## amorphous Co78Ta11C6Mo5
r2SCAN results
remark: a learned potential made the glass
phonon heat capacity Cv(500 K) in the harmonic approximation: 0.337 kJ/(kg K)
phonon heat capacity Cv(600 K) in the harmonic approximation: 0.340 kJ/(kg K)

## amorphous TaLaSiOx (Ta:La:Si = 74:19:7)
r2SCAN+rVV10 results
remark: a learned potential made the glass
phonon heat capacity Cv(100 K) in the harmonic approximation: 0.136 kJ/(kg K)
phonon heat capacity Cv(150 K) in the harmonic approximation: 0.196 kJ/(kg K)
phonon heat capacity Cv(200 K) in the harmonic approximation: 0.242 kJ/(kg K)
phonon heat capacity Cv(250 K) in the harmonic approximation: 0.278 kJ/(kg K)
phonon heat capacity Cv(300 K) in the harmonic approximation: 0.305 kJ/(kg K)
phonon heat capacity Cv(400 K) in the harmonic approximation: 0.340 kJ/(kg K)